Computed values

ZnIn2SnP4 [I-42m] by PBEsol => unit cell volume (16 atoms) 381.0 Å³
CaSc2HfO6 [R-3] by MS1 => unit cell volume (hexagonal axes, Z = 3) 427.3 Å³
Rb2K3AgO2Te [Pmm2, #25] by r2SCAN+D4 => unit cell volume 281.8 Å³, number of formula units Z 1
CsCl-type TiNi by PET-OMat-S (machine-learned potential) => unit cell volume 27.12 Å³, number of formula units Z 1
PbTe2O5 [P21/c, #14] by MACE-MPA-0 (machine-learned potential) => unit cell volume 627.9 Å³, number of atoms in the cell 32, volume per atom 19.62 Å³
CoRh14Pt [Amm2] by r²SCAN => unit cell volume (Z = 2) 439.0 Å³, volume per atom 13.72 Å³
B2 CoSi by AM05 => unit cell volume (Z = 1) 20.82 Å³, volume per atom 10.41 Å³
KClF6 [R-3m, #166] by PBEsol => unit cell volume (hexagonal axes, 24 atoms) 367.9 Å³
PbSi5C6 [P-4m2, #115] by r2SCAN+D3(BJ) => unit cell volume (12 atoms) 135.8 Å³
CoTa2S6 [Pm] by r2SCAN+rVV10 => unit cell volume 339.3 Å³, number of formula units Z 2, volume per atom 18.85 Å³
ordered Zr0.5Ti0.5Si [Pmn21, #31] by PET-MAD-S 1.6 (machine-learned potential) => unit cell volume 130.2 Å³, number of atoms in the cell 8
MgAu2I4 [I41/a, #88] by r2SCAN+rVV10 => unit cell volume (28 atoms) 1023 Å³
LaTeF [P63/mmc] by PET-MAD-S 1.6 (machine-learned potential) => unit cell volume (Z = 2) 144.9 Å³, volume per atom 24.15 Å³
Pt6Pd5Ga [Immm, #71] by r²SCAN => unit cell volume (Z = 2) 360.6 Å³
pyrite-type CoPS by LDA+U => unit cell volume 149.9 Å³, number of atoms in the cell 12, volume per atom 12.49 Å³
RbTaB2O6 [Pmn21] by r²SCAN => unit cell volume (20 atoms) 279.6 Å³